Calculated properties

Sc3CAs [Cmcm, orthorhombic] by r²SCAN => modulus of elasticity in shear 73.9 GPa, elastic modulus 181 GPa, Poisson's ratio ν 0.22, calculated density 4.25 g/cc, bulk modulus of elasticity 106 GPa, universal anisotropy factor AU 0.38